| Compound | Symmetry | Theory | Remark | Piezoelectric strain coefficient (d31) [pC/N] | Piezoelectric strain coefficient (d32) [pC/N] | Piezoelectric strain coefficient (d33) [pC/N] | Piezoelectric strain coefficient (d35) [pC/N] |
|---|---|---|---|---|---|---|---|
| monoclinic K3Na2LiTeO6 | Cc | DFT (r2SCAN) | signs depend on the cell's orientation | -1.1 | -4.5 | 8.5 | -2.8 |